AgIn2AlF6 (space group Fm-3m) by PET-MAD-S 1.6 (machine-learned potential) (remark: without LO-TO splitting) -> highest zone-center phonon frequency 564 cm⁻¹
ordered Mn3Ga0.5Al0.5 (space group P4/mmm) by r2SCAN meta-GGA -> field gradient Vzz (Ga) -0.34 ×10²¹ V/m², field gradient's asymmetry (Ga) 0.00, quadrupole coupling size (Ga) 1.41 MHz, highest NQR line (Ga) 0.707 MHz, field gradient Vzz (Al) 1.01 ×10²¹ V/m², field gradient's asymmetry (Al) 0.00
CaB4O6F2 (space group P-1) by r2SCAN meta-GGA -> energy above hull 1 meV/atom, cohesive energy 6.46 eV/atom, density 2.36 g/cm³
Cs3PbHg2Cl9 (space group P-3m1) by r²SCAN+rVV10 -> nearest neighbours (Hg–Cl) 2.64 Å, nearest neighbours (Pb–Cl) 2.79 Å, nearest neighbours (Cs–Cl) 3.77 Å
CaNiPdSi2 (space group I-4m2) by HSE06 hybrid DFT -> lowest optical phonon at the zone centre (negative if imaginary) 132.5 cm⁻¹
Na2CaAsF (space group P4/mmm) by r2SCAN meta-GGA -> hole mass (in the ab plane) 0.32 m_e, hole mass (along c) 8.0 m_e
β-AlGaO3/β-Al0.5Ga1.5O3 on β-AlGaO3(001) by a dielectric-dependent hybrid + spin-orbit coupling (remark: this method failed a lab check: barrier for holes) -> hole barrier from the first layer into the second -0.157 eV
Rh4Zn3Al (space group P4/mmm) by r2SCAN meta-GGA -> field gradient Vzz (Al) -0.08 ×10²¹ V/m², field gradient's asymmetry (Al) 0.00, quadrupole coupling size (Al) 0.282 MHz, highest NQR line (Al) 0.085 MHz
Y4Ni3Al16 (space group P4/mmm) by r2SCAN meta-GGA -> resistivity times mean free path along worst axis 58.8 ×10⁻¹⁶ Ω m²
lead diselenide (PbSe2) (space group I4/mcm), under 1.5 GPa pressure by MACE-MPA-0 (machine-learned potential) -> lowest optical phonon at the zone centre (negative if imaginary) -32.41 cm⁻¹
PrNiGe2 (space group Cmcm), (131) surface, ending in Ni over Ge by r2SCAN meta-GGA -> work function 3.86 eV
CaHf(AsO4)2 (space group C2/m) by HSE06 hybrid DFT -> theoretical least direct gap 5.48 eV, theoretical band gap with spin-orbit coupling 5.43 eV, theoretical least direct gap with spin-orbit coupling 5.48 eV